Li₆O₁₃Si₃Zn₄ (P6₃) | DFT-HSE06 | volume: 10.4 Å³/atom
Al₄HfNb (F4̄3m) | DFT-r2SCAN | nearest neighbours (Al–Al): 2.58 Å | nearest neighbours (Hf–Al): 3.04 Å | nearest neighbours (Nb–Al): 3.04 Å